Calculated properties

DFT (r2SCAN) gives the complex formed by substitutional Si on the Al site and substitutional Si on the Al site in θ-aluminium oxide (space group C2/m, No. 12) a lowest total energy found for defects 4.17 Å apart minus that of the nearest pair in the +2 charge state of -0.08 eV.

DFT (r2SCAN) gives the complex formed by substitutional S on the C site and substitutional Mg on the Si site in 4H-carborundum a lowest total energy found for defects 3.15 Å apart minus that of the nearest pair in the 0 charge state of 0.55 eV, a lowest total energy found for defects 3.61 Å apart minus that of the nearest pair in the 0 charge state of 1.05 eV and a lowest total energy found for defects 4.4 Å apart minus that of the nearest pair in the 0 charge state of 1.20 eV.

DFT (r2SCAN) gives the complex formed by an O vacancy and substitutional Ti on the Hf site in monoclinic hafnium dioxide a lowest total energy found for defects 3.57 Å apart minus that of the nearest pair in the +2 charge state of 0.43 eV, a lowest total energy found for defects 3.73 Å apart minus that of the nearest pair in the +2 charge state of 0.50 eV, a lowest total energy found for defects 3.92 Å apart minus that of the nearest pair in the +2 charge state of 0.51 eV, a lowest total energy found for defects 4.28 Å apart minus that of the nearest pair in the +2 charge state of 0.37 eV, a lowest total energy found for defects 4.52 Å apart minus that of the nearest pair in the +2 charge state of 0.43 eV and a lowest total energy found for defects 4.77 Å apart minus that of the nearest pair in the +2 charge state of 0.47 eV.

DFT (r2SCAN) predicts that the complex formed by an O vacancy and substitutional Hf on the Zr site in monoclinic zirconium oxide has a lowest total energy found for defects 4.91 Å apart minus that of the nearest pair in the +2 charge state of 0.01 eV and a lowest total energy found for defects 5.02 Å apart minus that of the nearest pair in the +2 charge state of 0.03 eV.

DFT (r2SCAN) predicts that the complex formed by substitutional N on the O site and substitutional Ge on the Ga site in β-gallia (space group C2/m, No. 12) has a lowest total energy found for defects 3.4 Å apart minus that of the nearest pair in the 0 charge state of 0.46 eV, a lowest total energy found for defects 3.57 Å apart minus that of the nearest pair in the 0 charge state of 0.49 eV, a lowest total energy found for defects 4.23 Å apart minus that of the nearest pair in the 0 charge state of 0.44 eV, a lowest total energy found for defects 4.34 Å apart minus that of the nearest pair in the 0 charge state of 0.41 eV and a lowest total energy found for defects 4.41 Å apart minus that of the nearest pair in the 0 charge state of 0.50 eV.

DFT (r2SCAN) gives Na on Cd's site next to P on Te's site in zinc-blende CdTe (space group F-43m) a lowest total energy found for defects 5.44 Å apart minus that of the nearest pair in the -2 charge state of -0.41 eV.

DFT (r2SCAN) predicts that the complex formed by substitutional Zn on the Al site and substitutional Ga on the Al site in wurtzite aluminium nitride (space group P6_3mc, No. 186) has a lowest total energy found for defects 4.37 Å apart minus that of the nearest pair in the -1 charge state of -0.03 eV.

DFT (r2SCAN) predicts that the complex formed by substitutional N on the O site and substitutional N on the O site in B1 magnesia has a lowest total energy found for defects 4.21 Å apart minus that of the nearest pair in the -2 charge state of -0.20 eV.

DFT (r2SCAN) predicts that N on O's site next to a vacancy of O in anatase TiO2 (space group I41/amd) (remark: N_O–v_O(+1) is lower with its parts further apart; a level of N_O–v_O may be missing) has a lowest total energy found for defects 3.73 Å apart minus that of the nearest pair in the +1 charge state of 0.26 eV, a lowest total energy found for defects 3.78 Å apart minus that of the nearest pair in the +1 charge state of -0.06 eV, a lowest total energy found for defects 3.97 Å apart minus that of the nearest pair in the +1 charge state of 0.13 eV and a lowest total energy found for defects 4.51 Å apart minus that of the nearest pair in the +1 charge state of 0.29 eV.

DFT (r2SCAN) predicts that the complex formed by substitutional N on the O site and substitutional C on the Si site in alpha-quartz silicon dioxide (space group P3_221, No. 154) has a lowest total energy found for defects 3.53 Å apart minus that of the nearest pair in the -1 charge state of 0.62 eV and a lowest total energy found for defects 3.62 Å apart minus that of the nearest pair in the -1 charge state of 0.86 eV.

DFT (r2SCAN) gives the complex formed by substitutional Na on the Cu site and substitutional N on the O site in dicopper oxide (Cu2O) (space group Pn-3m, No. 224) a lowest total energy found for defects 3.52 Å apart minus that of the nearest pair in the -1 charge state of -0.98 eV.

DFT (r2SCAN) gives the complex formed by substitutional Sn on the In site and substitutional Sn on the Ga site in indium gallium zinc oxide (InGaZnO4) (space group P2/m, No. 10) (alloy with ordered site occupancy) a lowest total energy found for defects 4.9 Å apart minus that of the nearest pair in the +2 charge state of -0.11 eV and a lowest total energy found for defects 4.91 Å apart minus that of the nearest pair in the +2 charge state of -0.10 eV.